Ag2CdO4 (I41/a), N on O's site, in equilibrium with the phases into which the crystal would decompose by r²SCAN with HSE06 band edges -> energy of formation for net charge 0 with the electron chemical potential at the VBM 4.49 eV, energy of formation for net charge -1 with the electron chemical potential at the VBM 6.53 eV
Bi2GeSe4 (R3m, no. 160) by HSE (remark: without spin-orbit coupling) -> calculated Eg 0.46 eV
ordered CsO4I0.5Br0.5 (I-4m2, no. 119), (001)-plane biaxial strain: +1.5% by r²SCAN+D3(BJ)-ATM -> lowest optical phonon frequency at Γ (imaginary shown as negative) -43.67 cm⁻¹, mean high-frequency relative permittivity 2.457, direction-averaged n(0) 1.567, birefringence Δn (ne − no) -0.002
Sc2Mg2Cu2AgZn (P-4m2, no. 115) by r²SCAN (remark: metallic, and in good metals electrons carry most of the heat) -> B/G 2.11, longitudinal sound velocity 5.01 km/s, transverse sound velocity 2.70 km/s, average sound speed v_avg 3.02 km/s, characteristic Debye temperature Θ 349 K, glass limit of κ_lat 0.87 W m⁻¹ K⁻¹
Ba3Pt4Zn4 (I-43m, no. 217) by r²SCAN -> R(450 nm) 48 %, R(550 nm) 53 %, R(633 nm) 45 %, R(650 nm) 43 %
HfSe (P6_3/mmc, no. 194) by HSE -> lowest optical phonon frequency at Γ (imaginary shown as negative) 116.0 cm⁻¹
Cs3PaU2O9 (P-3m1, no. 164) by r²SCAN -> E above hull 2 meV atom⁻¹, cohesive energy per atom 6.16 eV per atom, theoretical density 8.12 g/cm3, ΔEf with SOC -3.193 eV per atom
Au3InGa2 (P2_1/m, no. 11) by r²SCAN -> D(EF) 0.31 per eV per atom
BaAg2CrS4 (I-42m) by r²SCAN -> maximum local spin magnetic moment μ_spin within a sphere 1.85 μB
Hf4GaSi (I422, no. 97) by HSE -> lowest optical phonon frequency at Γ (imaginary shown as negative) 94.33 cm⁻¹
LaAuCuGa2 (P4/nmm, no. 129), (001)-plane biaxial strain: -0.5% by r²SCAN -> DOS near EF (about ±0.2 eV) 0.532 states/eV per atom, average in-plane normal stress (+ tensile, − compressive) -0.712 GPa
ScPdLiAl (F-43m, no. 216), lattice parameters set to ScNiLiAl values by BLYP -> DOS near EF (about ±0.2 eV) 0.880 states/eV per atom, mean carrier speed at the Fermi energy 2.747 10⁵ m/s